## triclinic LiCr(PO4)F (P-1)
r2SCAN+U results
electron mass (along c): 1.0 m_e
electron mass (at 21° from the normal to the bc plane): 22 m_e

## orthorhombic nickel sulphate (Pmn2_1)
r2SCAN+U results
electron mass (along a): 5.1 m_e
electron mass (along c): 36 m_e

## Tl2PdICl3 (Amm2)
r2SCAN+rVV10 results
electron mass (along c): 0.44 m_e
electron mass (along b): 0.60 m_e
electron mass (along a): 3.8 m_e

## triclinic C12H14N2O4SZn (P-1)
r2SCAN+rVV10 results
electron mass (at 19° from the normal to the ab plane): 2.4 m_e
electron mass (at 5° from a): 4.7 m_e
electron mass (at 17° from [01−1]): 27 m_e

## trigonal HgMnTeO6 (P312)
r2SCAN+U results
electron mass (in the ab plane): 0.33 m_e
electron mass (along c): 0.44 m_e

## monoclinic Cs3La2NpS6 (C2/m)
r2SCAN+rVV10 results
electron mass (along b): 0.52 m_e
electron mass (at 5° from a): 0.54 m_e
electron mass (at 5° from the normal to the ab plane): 0.63 m_e

## trigonal ordered Mg0.2Zn0.8S (P3m1)
r²SCAN results
electron mass (in the ab plane): 0.22 m_e
electron mass (along c): 0.23 m_e

## tetragonal ordered CuGa0.5Al0.5S2 (I-4)
r²SCAN results
electron mass (in the ab plane): 0.24 m_e
electron mass (along c): 0.24 m_e

## triclinic Li3Fe2HP4O14 (P-1)
r2SCAN+U results
electron mass (at 12° from b): 19 m_e
electron mass (at 16° from the normal to the bc plane): 30 m_e

## KLu5S8 (C2/m)
r2SCAN+rVV10 results
electron mass (along b): 0.26 m_e
electron mass (at 31° from the normal to the ab plane): 1.1 m_e
electron mass (at 9° from [10−1]): 1.8 m_e

## triclinic barium ethanedioate (P-1)
r²SCAN results
electron mass (at 28° from [10−1]): 2.1 m_e
electron mass (at 12° from [111]): 3.6 m_e
electron mass (at 15° from the normal to the ac plane): 22 m_e

## monoclinic disodium trithiocarbonate (C2/c)
r²SCAN results
electron mass (along b): 0.75 m_e
electron mass (at 14° from the normal to the bc plane): 0.82 m_e
electron mass (at 14° from c): 2.2 m_e

## orthorhombic CsZnNpS3 (Cmcm)
r2SCAN+rVV10 results
electron mass (along a): 0.22 m_e
electron mass (along c): 1.6 m_e
electron mass (along b): 1.8 m_e

## orthorhombic Ti3W2O12 (Pbcn)
r²SCAN results
electron mass (along c): 0.77 m_e
electron mass (along b): 0.86 m_e
electron mass (along a): 15 m_e

## Mg2(AsO4)F (Cc)
r²SCAN results
electron mass (at 13° from the normal to the ab plane): 0.44 m_e
electron mass (along b): 0.48 m_e
electron mass (at 13° from a): 0.49 m_e

## monoclinic Pb2HgO2(SO4) (C2)
r²SCAN results
electron mass (at 9° from a): 0.65 m_e
electron mass (at 9° from the normal to the ab plane): 1.2 m_e
electron mass (along b): 1.4 m_e

## rhombohedral LiSrTeI (R-3m)
r2SCAN+rVV10 results
electron mass (in the ab plane): 0.42 m_e
electron mass (along c): 1.3 m_e

## monoclinic Ba2GeSe5 (P2_1/c)
r2SCAN+rVV10 results
electron mass (along b): 0.50 m_e
electron mass (along a): 0.57 m_e
electron mass (normal to the ab plane): 6.1 m_e

## Na2Np2O7 (P21/c)
r²SCAN results
electron mass (along b): 1.1 m_e
electron mass (along c): 1.3 m_e

## tetragonal Ba3Zr2O7 (I4/mmm)
r²SCAN results
electron mass (in the ab plane): 0.38 m_e

## trigonal Cs3Tm(PO4)2 (P-3m1)
r²SCAN results
electron mass (in the ab plane): 0.50 m_e
electron mass (along c): 0.54 m_e

## tetragonal Pb2InI5 (I4/mcm)
r2SCAN+rVV10 results
electron mass (in the ab plane): 0.31 m_e
electron mass (along c): 35 m_e

## trigonal KAgFe2Cl8 (P-3m1)
r2SCAN+U+rVV10 results
electron mass (in the ab plane): 8.2 m_e

## monoclinic Li3Ca2TaS6 (C2/m)
r²SCAN results
electron mass (along [10−1]): 0.83 m_e
electron mass (at 2° from [101]): 1.1 m_e
electron mass (along b): 1.3 m_e